Pt (Fm-3m); r2SCAN; cell volume V 61.31 Å³; number of atoms in the cell 4
orthorhombic yttrium nickel silicide (Y₃Ni₂Si₂) (Immm, #71); r2SCAN; cell volume V (14 atoms) 281.6 Å³
BaSrZr2O6 (I-42m); r2SCAN; cell volume V 287.8 Å³; number of formula units Z 2
orthorhombic gold boride (Au₃B₂) (Imma, #74); PET-OMat-S (machine-learned potential); cell volume V (20 atoms) 290.7 Å³
trigonal Zr₂Y₂LuCsN₆ (P3̄m1, #164); PBEsol; cell volume V (12 atoms) 174.5 Å³
tetragonal zirconium telluride (Zr₃Te) (I4̄, #82); r2SCAN; cell volume V (Z = 8) 735.0 Å³
rutile MoO₂; r2SCAN+U+rVV10; cell volume V 68.88 Å³; number of formula units Z 2
monoclinic scandium hafnium tantalum carbide (ScHf₂TaC₄) (P2/m, #10); r2SCAN; cell volume V 96.45 Å³; number of formula units Z 1
cubic nickel aluminum oxide (NiAl₂O₄) (Fd3̄m, #227); PET-OMat-S (machine-learned potential); cell volume V (Z = 8) 545.1 Å³
orthorhombic Cd₄ZnSeTe₄ (Imm2, #44); PBEsol; cell volume V (20 atoms) 631.3 Å³
tetragonal magnesium mercury zinc selenide (MgHg₂ZnSe₄) (I4̄, #82); r2SCAN+rVV10; cell volume V 422.6 Å³; number of atoms in the cell 16; volume per atom 26.41 Å³
KFePd3O8 (Cm); r2SCAN; cell volume V (Z = 2) 305.2 Å³
Ba2SrNa (P4mm); LDA; cell volume V 194.0 Å³; number of formula units Z 1
cubic intermetallic MgAuIn (F4̄3m, #216); HSE06; cell volume V 271.2 Å³; number of formula units Z 4
hexagonal intermetallic NbMn₂ (P6₃/mmc, #194); BEEF-vdW; cell volume V (Z = 4) 161.9 Å³; volume per atom 13.49 Å³
ZrMnZn4 (F-43m); r2SCAN; cell volume V 362.5 Å³; number of atoms in the cell 24